{"compound": "C₈H₁₀MnN₁₂", "space_group": "P1̄, #2", "method": "r2SCAN+rVV10", "S_vib at 50 K [J/(mol K)]": 40, "S_vib at 100 K [J/(mol K)]": 118, "S_vib at 200 K [J/(mol K)]": 257, "S_vib at 298 K [J/(mol K)]": 372, "S_vib at 600 K [J/(mol K)]": 663, "S_vib at 1000 K [J/(mol K)]": 955}
{"compound": "ZnMn₂Se₄", "space_group": "Fd3̄m, #227", "method": "r2SCAN, harmonic", "ω_upper/ω_lower of the lowest phonon gap (r2SCAN, 1 if none)": 1.06, "r2SCAN ZPE [meV/atom]": 27.3, "lattice vibrational entropy (r2SCAN, T = 298 K) [J/(mol K)]": 256.2}
{"compound": "LaO(NO₃)", "space_group": "Pcca, #54", "method": "r2SCAN+rVV10", "heat capacity Cv at 50 K [J/(mol K)]": 24.0, "heat capacity Cv at 100 K [J/(mol K)]": 54.6, "heat capacity Cv at 200 K [J/(mol K)]": 84.6, "heat capacity Cv at 298 K [J/(mol K)]": 102.0, "heat capacity Cv at 600 K [J/(mol K)]": 128.4, "heat capacity Cv at 1000 K [J/(mol K)]": 140.4}
{"compound": "(1 0 0)-oriented ZrCoSi surface", "space_group": "P4/nmm, #129", "system": "13.0 Å thick", "method": "PBEsol+DMFT", "γ [mJ/(mol K²)]": 5.406}
{"compound": "hcp Ir", "experiment": "Ir (Fm-3m): standard entropy = 35.505 J/(mol K) (298.15 K)", "method": "DFT-PBEsol", "entropy at 298.15 K [J/(mol K)]": 36.88}
{"compound": "ReNi₂Pd₂Cu₃", "space_group": "P4mm, #99", "method": "PBEsol+DMFT", "γ [mJ/(mol K²)]": 26.056}
{"compound": "Sc₄CBiSb", "space_group": "Cmcm, #63", "method": "DFT-r2SCAN", "E above hull [meV/atom]": 2, "atomisation energy per atom [eV atom⁻¹]": 4.99, "DOS at the Fermi level [per eV per atom]": 0.72, "band value of the electronic specific heat coefficient [mJ/(mol K²)]": 11.83, "theoretical density [g/cm^3]": 5.79, "spin-orbit-corrected formation energy per atom [eV atom⁻¹]": -0.896}
{"compound": "Tb2Fe3Si5", "space_group": "P4/mnc", "method": "DFT-r2SCAN", "E above hull [meV/atom]": 6, "DOS at the Fermi level [per eV per atom]": 0.27, "band value of the electronic specific heat coefficient [mJ/(mol K²)]": 6.3, "theoretical density [g/cm^3]": 7.09, "total moment (4f moments not included) [μB per formula unit]": 0.00}